DFT results

At the PBEsol, with HSE06's band energies level, CaSn(BO3)2 (R-3) (carriers: electrons) shows an electrons' density-of-states mass on HSE06's bands of 0.73 mₑ.